Computed values

According to r2SCAN+rVV10, the Fe(110)–rock salt-structured TaN(001) interface has a contact angle of 76.6 degrees and a spacing of 2.11 Å.